Computed values

Ba$_{2}$HgSbP (#11) by r2SCAN+rVV10 => Sb 5p orbital occupancy per atom 4.6, occupied Sb 5p band center relative to the valence band maximum -1.86 eV, P 3p orbital occupancy per atom 4.8, occupied P 3p band center relative to the valence band maximum -1.64 eV
cubic ZrO$_{2}$(111) on CaSO$_{4}$(100) by r2SCAN+rVV10 with HSE06 band edges => VBM of ZrO$_{2}$ relative to CaSO$_{4}$ 0.81 eV, CBM of ZrO$_{2}$ relative to CaSO$_{4}$ -2.41 eV
Pnma Ca3SiO(110) on I41/amd HfSiO4(100) by r2SCAN+rVV10 => ideal work of separation (W$_{sep}$) 1.23 J/m², minimum atom–atom distance between film and substrate 2.32 Å, interfacial dipole -1.02 eV
indium monotelluride (#225), neutral indium vacancy, In-rich by r2SCAN+rVV10 => unrelaxed defect formation energy 0.46 eV
Mg$_{5}$Pd$_{2}$AuIn$_{2}$ (#127) by r2SCAN => palladium electric field gradient (V$_{zz}$) -4.87 ×10²¹ V/m², quadrupole asymmetry parameter for palladium 0.86, magnitude of the Pd quadrupole coupling constant 77.7 MHz, highest-frequency Pd NQR line 21.0 MHz, indium electric field gradient (V$_{zz}$) 4.97 ×10²¹ V/m², quadrupole asymmetry parameter for indium 0.66
K2NiF4-type barium orthostannate, +3% shear strain between [001] and [100] by HSE06 => calculated VBM–CBM gap 4.45 eV
Ca$_{2}$Au$_{4}$Ga$_{3}$Ge (#115) by r2SCAN => 400–700 nm absorption cross section per volume of a sphere in water in the small-particle limit 26 μm²/μm³, 700–1350 nm absorption cross section per volume of a sphere in water in the small-particle limit 3.6 μm²/μm³
ZnWO4 (P2/c), C on O's site, site 4g at 0.28 0.39 0.06, in the growth that favours it most by r2SCAN with HSE06 band edges (remark: further charges may be stable) => formation energy in the -2 charge state with the Fermi level at the valence band maximum 10.49 eV